Calculated properties

| compound | symmetry | theory | result |
|---|---|---|---|
| Sr12Cu5In | Immm, no. 71 | DFT (r2SCAN) | energy above hull 77 meV/atom; cohesive energy 2.45 eV/atom; states at Fermi level 0.68 per eV per atom; unenhanced Sommerfeld coefficient 29.0 mJ/(mol K²); density 3.77 g/cm³ |
| Ta5W4 | I4/mmm, no. 139 | DFT (r2SCAN) | energy above hull 45 meV/atom; cohesive energy 8.01 eV/atom; states at Fermi level 0.86 per eV per atom; unenhanced Sommerfeld coefficient 18.27 mJ/(mol K²); density 17.86 g/cm³; formation energy with spin-orbit coupling -0.051 eV/atom |